First-principles data

Calculations on SrCaO4 [P2/c] with r2SCAN meta-GGA yield a volume of the unit cell of 165.9 Å³ and a number of atoms in the cell of 12. Calculations on Hf2GaN [P63/mmc, no. 194] with PET-OMat-S (machine-learned potential) yield a unit-cell volume of 124.7 Å³ and a number of atoms in the cell of 8.